Calculated properties

According to DFT-r2SCAN, InZrN₂ (space group Fd3̄m, no. 227) has a density of states within about 0.4 eV of the Fermi level of 0.357 states/eV per atom and an energy relative to the P4/mmm order of 47.71 meV/atom.
According to DFT-r2SCAN, CdZn₂PBr₃ (space group Pm, no. 6) has a volume of 27.8 Å³ per atom.